According to PET-OMat-S (machine-learned potential), RbWBr₆ [R-3m] has a volume per atom of 36.8 A^3/atom. According to r2SCAN meta-GGA, TaPd₈ [I4/mmm] has a ⟨V_Bader⟩(Ta) of 12.4 Å3 and a ⟨V_Bader⟩(Pd) of 15.4 Å3. According to HSE06 hybrid DFT, Sc on Si's site in amorphous SiO2 (remark: this method failed its lab check; a learned potential made the glass; HSE06 spreads holes too much in silica) has a standard deviation of the (0/-1) charge transition level above the VBM across sites of 0.24 eV. At the r²SCAN, against HSE06's band edges level, a Ni interstitial defect (Niᵢ) in wurtzite-stannite Cu₂HgGeS₄ shows a depth of the donor charge transition level from the CBM of 0.42 eV and a trap depth of the deepest defect level, relative to the nearest band edge of 0.42 eV. At the r2SCAN meta-GGA level, Sc2Cr2C3 [C2/m] shows a Bader partial charge averaged over Sc sites of 1.67 e, a Bader partial charge averaged over Cr sites of 0.98 e and a Bader partial charge averaged over C sites of -1.77 e. According to r²SCAN+rVV10, Y6AsTe2Se3 [C2/m] has an electric field gradient Vzz at As of 1.26 ×10²¹ V/m², a ηQ(As) of 0.60, a magnitude of the As quadrupole coupling constant of 9.45 MHz, a highest ν_NQR(As) of 5.00 MHz, an electric field gradient Vzz at Te of 1.38 ×10²¹ V/m² and a ηQ(Te) of 0.76. According to r2SCAN meta-GGA, Ba₂RhGa₃ [P6₃/mmc] has an ε2^inter(0.5 eV) of 46, an ε2^inter(0.75 eV) of 32, an ε2^inter(1 eV) of 32, an ε2^inter(1.25 eV) of 24, an ε2^inter(1.5 eV) of 14 and an ε2^inter(2 eV) of 12. At the r²SCAN+rVV10 level, Ba₂Mg₃Bi₄ [Cmce] shows a Bader partial charge averaged over Ba sites of 1.23 e, a Bader partial charge averaged over Mg sites of 1.47 e and a Bader partial charge averaged over Bi sites of -1.71 e.